r2SCAN meta-GGA predicts that C3 In3 Mo4 Ti2 [C2/c] has a principal component of the electric field gradient at the titanium site of 1.11 ×10²¹ V/m², an EFG asymmetry parameter η at the Ti site of 0.76, an absolute value of eQV_zz/h at the titanium nucleus of 6.66 MHz and a highest NQR transition frequency for Ti of 1.34 MHz.

r2SCAN+rVV10 gives Br8 Cs4 K1 Tl3 [R-3m] a principal component of the electric field gradient at the potassium site of 0.64 ×10²¹ V/m², an EFG asymmetry parameter η at the K site of 0.00, an absolute value of eQV_zz/h at the potassium nucleus of 0.936 MHz, a highest NQR transition frequency for K of 0.468 MHz, a principal component of the electric field gradient at the thallium site of 2.62 ×10²¹ V/m² and an EFG asymmetry parameter η at the Tl site of 0.19.

r2SCAN meta-GGA predicts that Au1 Ca3 Zn1 [C2/m] has a principal component of the electric field gradient at the zinc site of 4.89 ×10²¹ V/m², an EFG asymmetry parameter η at the Zn site of 0.10, an absolute value of eQV_zz/h at the zinc nucleus of 14.4 MHz and a highest NQR transition frequency for Zn of 4.32 MHz.

r2SCAN meta-GGA predicts that NdFe2Ge2 [I4/mmm] has a principal component of the electric field gradient at the iron site of -0.65 ×10²¹ V/m², an EFG asymmetry parameter η at the Fe site of 0.00, a principal component of the electric field gradient at the germanium site of 8.03 ×10²¹ V/m², an EFG asymmetry parameter η at the Ge site of 0.00, an absolute value of eQV_zz/h at the germanium nucleus of 38.1 MHz and a highest NQR transition frequency for Ge of 6.34 MHz.

r2SCAN+U predicts that BaY2NiO5 [Immm] has a principal component of the electric field gradient at the nickel site of -13.1 ×10²¹ V/m², an EFG asymmetry parameter η at the Ni site of 0.04, an absolute value of eQV_zz/h at the nickel nucleus of 51.2 MHz and a highest NQR transition frequency for Ni of 25.6 MHz.

r2SCAN+rVV10 gives Br5 Cs4 In1 [I4] a principal component of the electric field gradient at the cesium site of -3.02 ×10²¹ V/m², an EFG asymmetry parameter η at the Cs site of 0.76, an absolute value of eQV_zz/h at the cesium nucleus of 0.251 MHz, a highest NQR transition frequency for Cs of 0.050 MHz, a principal component of the electric field gradient at the indium site of -8.89 ×10²¹ V/m² and an EFG asymmetry parameter η at the In site of 0.00.

r2SCAN meta-GGA predicts that Y2NiAuAl4 [Amm2] has a principal component of the electric field gradient at the nickel site of 3.37 ×10²¹ V/m², an EFG asymmetry parameter η at the Ni site of 0.24, an absolute value of eQV_zz/h at the nickel nucleus of 13.2 MHz and a highest NQR transition frequency for Ni of 6.66 MHz.

r2SCAN+rVV10 predicts that Ge1 Rh1 Te4 [C2/m] has a principal component of the electric field gradient at the rhodium site of 2.74 ×10²¹ V/m², an EFG asymmetry parameter η at the Rh site of 0.09, a principal component of the electric field gradient at the germanium site of -3.67 ×10²¹ V/m², an EFG asymmetry parameter η at the Ge site of 0.68, an absolute value of eQV_zz/h at the germanium nucleus of 17.4 MHz and a highest NQR transition frequency for Ge of 2.78 MHz.